formula; symmetry; theory; largest clamped film e31f [C/m²]; largest harvesting figure [GPa]
Ag3InAl2Se6; I-4; r²SCAN+rVV10 and r²SCAN; 0.39; 1.9
Ba2ScGaS5; Cmc21; r²SCAN+rVV10 and r²SCAN; 0.36; 1.2